DFT results

α-manganese arsenide in No. 194 by r2SCAN -> rms displacement at 298 K (Mn, c) 0.078 Å, rms displacement at 298 K (Mn, perpendicular to c) 0.093 Å, rms displacement at 298 K (As, c) 0.093 Å, rms displacement at 298 K (As, perpendicular to c) 0.080 Å
potassium cadmium gold sulfide (K2CdAu4S4) in No. 72 by r2SCAN -> rms displacement at 298 K (Au, a) 0.158 Å, rms displacement at 298 K (Au, b) 0.171 Å, rms displacement at 298 K (Au, c) 0.153 Å, rms displacement at 298 K (S, a) 0.149 Å, rms displacement at 298 K (S, b) 0.165 Å, rms displacement at 298 K (S, c) 0.154 Å
LiNdP4O12 in C2/c by r2SCAN -> rms displacement at 298 K (P, a) 0.078 Å, rms displacement at 298 K (P, b) 0.077 Å, rms displacement at 298 K (P, c) 0.082 Å, rms displacement at 298 K (O, a) 0.104 Å, rms displacement at 298 K (O, b) 0.100 Å, rms displacement at 298 K (O, c) 0.103 Å
silicon monotelluride (SiTe) in No. 36 by r2SCAN+rVV10 -> rms displacement at 298 K (Si, a) 0.101 Å, rms displacement at 298 K (Si, b) 0.120 Å, rms displacement at 298 K (Si, c) 0.109 Å, rms displacement at 298 K (Te, a) 0.103 Å, rms displacement at 298 K (Te, b) 0.122 Å, rms displacement at 298 K (Te, c) 0.140 Å